DFT results

r2SCAN meta-GGA predicts that Ti6Co16Si7 (Fm-3m) has a volume of 11.7 Å³/atom. r2SCAN with HSE06 band edges predicts that a Li-for-Mg substitution in monoclinic Mg2ZnS3 (Cc) (4a site at x = 0, y = 0.08, z = 0, growth conditions giving the lowest defect formation energy) has a formation energy with Fermi level at valence band top (charge +1) of 1.03 eV, a formation energy with Fermi level at valence band top (charge 0) of 1.10 eV and a formation energy with Fermi level at valence band top (charge -1) of 2.13 eV. r2SCAN meta-GGA predicts that orthorhombic Y2NiRhGa4 (Amm2) has a formation energy of -0.77 eV/atom. PET-OMat-S (machine-learned potential) gives tetragonal CoPdZn2 (P4/mmm) (remark: without LO-TO splitting) a highest zone-center phonon of 232 cm-1.